Calculated properties

Task: estimate the HSE result for CaCuSi2 (Cmcm, orthorhombic).
Answer: unit cell volume 296.6 Å³ and number of formula units Z 4

Task: estimate the PBE+D3(BJ) result for AsI3 (R-3, rhombohedral).
Answer: unit cell volume (hexagonal axes) 867.9 Å³, number of formula units Z 6 and volume per atom 36.16 Å³

Q: What does PET-MAD-S 1.6 (machine-learned potential) give for SrMgO4 (C2)?
A: The unit cell volume (12 atoms) is 146.7 Å³.

Q: What does r²SCAN give for Cu2SiO3 (Pmmn, orthorhombic)?
A: The unit cell volume is 125.8 Å³ and the number of formula units Z is 2.

Q: What does HSE give for ZnPtAs (F-43m)?
A: The unit cell volume is 211.8 Å³ and the number of atoms in the cell is 12.

Q: What does PBE+D3(BJ) give for Na2Te (Fm-3m)?
A: The unit cell volume (Z = 4) is 372.2 Å³ and the volume per atom is 31.01 Å³.

Q: What does GAM give for HfCoNiSi2 (I-4m2, tetragonal)?
A: The unit cell volume (Z = 2) is 128.2 Å³ and the volume per atom is 12.82 Å³.

Q: What does MACE-MPA-0 (machine-learned potential) give for L10 FePd?
A: The unit cell volume (Z = 1) is 28.05 Å³ and the volume per atom is 14.02 Å³.

Task: estimate the HSE result for K4AuI2Cl (P2/m).
Answer: unit cell volume (8 atoms) 325.9 Å³

Task: estimate the GGA-PBEsol result for La4ZnAg2In (R-3m, rhombohedral).
Answer: unit cell volume (hexagonal axes) 646.0 Å³ and number of atoms in the cell 24

Q: What does GGA-PBEsol give for MnCo (P-6m2, hexagonal)?
A: The unit cell volume is 20.06 Å³ and the number of atoms in the cell is 2.

Q: What does r²SCAN give for VRh3 (P63/mmc)?
A: The unit cell volume is 107.3 Å³ and the number of atoms in the cell is 8.